First-principles data

[DFT-r2SCAN] Sr2Pd3In2 (C2/m): energy above hull = 109 meV/atom, cohesive energy = 3.56 eV/atom, states at Fermi level = 0.54 per eV per atom, unenhanced Sommerfeld coefficient = 8.89 mJ/(mol K²), density = 7.20 g/cm³
[r2SCAN+rVV10] CuO2F (C222_1, no. 20): energy above hull = 129 meV/atom, cohesive energy = 3.48 eV/atom, states at Fermi level = 0.12 per eV per atom, unenhanced Sommerfeld coefficient = 1.12 mJ/(mol K²), density = 4.66 g/cm³
[DFT-r2SCAN] intermetallic NbNi3Pt4 (I4/mmm, no. 139): energy above hull = 41 meV/atom, cohesive energy = 5.75 eV/atom, states at Fermi level = 0.69 per eV per atom, unenhanced Sommerfeld coefficient = 12.96 mJ/(mol K²), density = 15.73 g/cm³, formation energy with spin-orbit coupling = -0.358 eV/atom
[DFT-r2SCAN] Zr2TeSe (P4mm, no. 99): energy above hull = 105 meV/atom, cohesive energy = 5.24 eV/atom, states at Fermi level = 0.57 per eV per atom, unenhanced Sommerfeld coefficient = 5.40 mJ/(mol K²), density = 6.98 g/cm³, formation energy with spin-orbit coupling = -1.188 eV/atom
[DFT-r2SCAN] intermetallic ScTi2Co3 (P4/mmm, no. 123): energy above hull = 0.0 meV/atom, cohesive energy = 4.99 eV/atom, states at Fermi level = 0.38 per eV per atom, unenhanced Sommerfeld coefficient = 5.34 mJ/(mol K²), density = 6.25 g/cm³
[DFT-r2SCAN] titanium copper nitride (Ti3Cu3N) (Fd-3m, no. 227): energy above hull = 0.0 meV/atom, cohesive energy = 5.05 eV/atom, states at Fermi level = 0.77 per eV per atom, unenhanced Sommerfeld coefficient = 12.81 mJ/(mol K²), density = 6.67 g/cm³
[DFT-r2SCAN] strontium manganese phosphide (SrMn3P2) (C2/m, no. 12): energy above hull = 127 meV/atom, cohesive energy = 3.75 eV/atom, states at Fermi level = 0.32 per eV per atom, unenhanced Sommerfeld coefficient = 4.44 mJ/(mol K²), density = 4.73 g/cm³
[DFT-r2SCAN] terbium nickel germanide (TbNi2Ge2) (I4/mmm, no. 139): energy above hull = 0.0 meV/atom, states at Fermi level = 0.61 per eV per atom, unenhanced Sommerfeld coefficient = 7.25 mJ/(mol K²), density = 8.80 g/cm³
[DFT-r2SCAN] intermetallic Ca2Pd3Sn5 (Cmc2_1, no. 36): energy above hull = 0.0 meV/atom, cohesive energy = 3.94 eV/atom, states at Fermi level = 0.29 per eV per atom, unenhanced Sommerfeld coefficient = 6.9 mJ/(mol K²), density = 7.42 g/cm³, formation energy with spin-orbit coupling = -0.657 eV/atom
[r2SCAN+U+rVV10] KCdFe2Br8 (C2/m): energy above hull = 94 meV/atom, states at Fermi level = 0.48 per eV per atom, unenhanced Sommerfeld coefficient = 13.6 mJ/(mol K²), density = 3.91 g/cm³
[DFT-r2SCAN] intermetallic ScCu2Zn4 (I4/mmm, no. 139): energy above hull = 17 meV/atom, cohesive energy = 2.77 eV/atom, states at Fermi level = 0.32 per eV per atom, unenhanced Sommerfeld coefficient = 5.25 mJ/(mol K²), density = 7.24 g/cm³
[DFT-r2SCAN] intermetallic MnRuRh6 (P4/mmm, no. 123): energy above hull = 13 meV/atom, cohesive energy = 5.38 eV/atom, states at Fermi level = 0.90 per eV per atom, unenhanced Sommerfeld coefficient = 16.96 mJ/(mol K²), density = 11.71 g/cm³
[DFT-r2SCAN] La4RhSb (C2/c): energy above hull = 102 meV/atom, cohesive energy = 4.71 eV/atom, states at Fermi level = 0.72 per eV per atom, unenhanced Sommerfeld coefficient = 10.14 mJ/(mol K²), density = 6.98 g/cm³, formation energy with spin-orbit coupling = -0.755 eV/atom
[DFT-r2SCAN] Ir2Ga (Cmc21): energy above hull = 46 meV/atom, cohesive energy = 5.94 eV/atom, states at Fermi level = 0.79 per eV per atom, unenhanced Sommerfeld coefficient = 5.61 mJ/(mol K²), density = 17.78 g/cm³, formation energy with spin-orbit coupling = -0.236 eV/atom
[DFT-r2SCAN] iron carbide (Fe7C3) (Pnma, no. 62): energy above hull = 189 meV/atom, cohesive energy = 5.36 eV/atom, states at Fermi level = 0.46 per eV per atom, unenhanced Sommerfeld coefficient = 10.8 mJ/(mol K²), density = 7.78 g/cm³; vs experiment: Fe7C3 (phase not stated): density 7.61 g/cm³ (ferromagnetic, powder X-ray diffraction)
[DFT-r2SCAN] barium gold aluminum germanide (BaAu4Al8Ge) (P4mm, no. 99): energy above hull = 0.0 meV/atom, cohesive energy = 3.98 eV/atom, states at Fermi level = 0.27 per eV per atom, unenhanced Sommerfeld coefficient = 8.8 mJ/(mol K²), density = 7.36 g/cm³, formation energy with spin-orbit coupling = -0.563 eV/atom
[DFT-r2SCAN] Li3Ac2InPb4 (P-4m2): energy above hull = 0.0 meV/atom, cohesive energy = 3.13 eV/atom, states at Fermi level = 0.13 per eV per atom, unenhanced Sommerfeld coefficient = 3.0 mJ/(mol K²), density = 8.76 g/cm³, formation energy with spin-orbit coupling = -0.614 eV/atom
[DFT-r2SCAN] platinum rhodium selenide (PtRh5Se8) (F-43m, no. 216): energy above hull = 47 meV/atom, cohesive energy = 4.24 eV/atom, states at Fermi level = 0.64 per eV per atom, unenhanced Sommerfeld coefficient = 21.3 mJ/(mol K²), density = 8.06 g/cm³, formation energy with spin-orbit coupling = -0.437 eV/atom
[DFT-r2SCAN] intermetallic In7Sn5Bi (Cm, no. 8): energy above hull = 84 meV/atom, cohesive energy = 2.65 eV/atom, states at Fermi level = 0.43 per eV per atom, unenhanced Sommerfeld coefficient = 13.3 mJ/(mol K²), density = 7.28 g/cm³, formation energy with spin-orbit coupling = 0.071 eV/atom
[DFT-r2SCAN] intermetallic Ce2MgCu2 (P4/mbm, no. 127): energy above hull = 0.0 meV/atom, cohesive energy = 3.61 eV/atom, states at Fermi level = 0.97 per eV per atom, unenhanced Sommerfeld coefficient = 11.45 mJ/(mol K²), density = 6.13 g/cm³
[DFT-r2SCAN] La3ZnSn (C2/m): energy above hull = 89 meV/atom, cohesive energy = 3.80 eV/atom, states at Fermi level = 0.74 per eV per atom, unenhanced Sommerfeld coefficient = 8.75 mJ/(mol K²), density = 6.44 g/cm³, formation energy with spin-orbit coupling = -0.491 eV/atom
[DFT-r2SCAN] Li4PtGaO6 (C2): energy above hull = 4 meV/atom, cohesive energy = 4.39 eV/atom, states at Fermi level = 0.36 per eV per atom, unenhanced Sommerfeld coefficient = 10.2 mJ/(mol K²), density = 6.04 g/cm³, formation energy with spin-orbit coupling = -1.751 eV/atom
[DFT-r2SCAN] intermetallic Mg2Ni2Zn (Immm, no. 71): energy above hull = 54 meV/atom, cohesive energy = 3.00 eV/atom, states at Fermi level = 0.43 per eV per atom, unenhanced Sommerfeld coefficient = 5.05 mJ/(mol K²), density = 5.17 g/cm³
[DFT-r2SCAN] intermetallic Mg4CuZn2 (R-3m, no. 166): energy above hull = 99 meV/atom, cohesive energy = 1.98 eV/atom, states at Fermi level = 0.32 per eV per atom, unenhanced Sommerfeld coefficient = 5.25 mJ/(mol K²), density = 3.75 g/cm³
[DFT-r2SCAN] Co2ZnGa (P4/mmm): energy above hull = 62 meV/atom, cohesive energy = 3.50 eV/atom, states at Fermi level = 0.52 per eV per atom, unenhanced Sommerfeld coefficient = 4.92 mJ/(mol K²), density = 8.91 g/cm³
[r2SCAN+rVV10] barium selenide (Ba3Se) (R-3m, no. 166): energy above hull = 79 meV/atom, cohesive energy = 3.46 eV/atom, states at Fermi level = 0.94 per eV per atom, unenhanced Sommerfeld coefficient = 8.88 mJ/(mol K²), density = 3.85 g/cm³
[DFT-r2SCAN] lanthanum nickel phosphide (LaNi4P2) (P4_2/mnm, no. 136): energy above hull = 95 meV/atom, cohesive energy = 4.92 eV/atom, states at Fermi level = 0.87 per eV per atom, unenhanced Sommerfeld coefficient = 14.28 mJ/(mol K²), density = 7.55 g/cm³
[DFT-r2SCAN] barium platinum tin antimonide (Ba2Pt4SnSb3) (P-4m2, no. 115): energy above hull = 11 meV/atom, cohesive energy = 4.66 eV/atom, states at Fermi level = 0.47 per eV per atom, unenhanced Sommerfeld coefficient = 11.2 mJ/(mol K²), density = 10.54 g/cm³, formation energy with spin-orbit coupling = -0.856 eV/atom
[DFT-r2SCAN] Na4GaNp3S8 (R-3m): energy above hull = 79 meV/atom, cohesive energy = 4.39 eV/atom, states at Fermi level = 0.28 per eV per atom, unenhanced Sommerfeld coefficient = 10.4 mJ/(mol K²), density = 5.12 g/cm³, formation energy with spin-orbit coupling = -1.618 eV/atom
[DFT-r2SCAN] intermetallic Sr2RhPtAl4 (Amm2, no. 38): energy above hull = 13 meV/atom, cohesive energy = 4.42 eV/atom, states at Fermi level = 0.44 per eV per atom, unenhanced Sommerfeld coefficient = 8.32 mJ/(mol K²), density = 5.42 g/cm³, formation energy with spin-orbit coupling = -0.783 eV/atom
[DFT-r2SCAN] intermetallic Ca2RhIrGa (Imm2, no. 44): energy above hull = 4 meV/atom, cohesive energy = 4.56 eV/atom, states at Fermi level = 0.35 per eV per atom, unenhanced Sommerfeld coefficient = 4.10 mJ/(mol K²), density = 7.27 g/cm³, formation energy with spin-orbit coupling = -0.632 eV/atom
[DFT-r2SCAN] La2Zn4Ga3Sn (P-4m2): energy above hull = 21 meV/atom, cohesive energy = 3.10 eV/atom, states at Fermi level = 0.31 per eV per atom, unenhanced Sommerfeld coefficient = 7.2 mJ/(mol K²), density = 7.06 g/cm³, formation energy with spin-orbit coupling = -0.546 eV/atom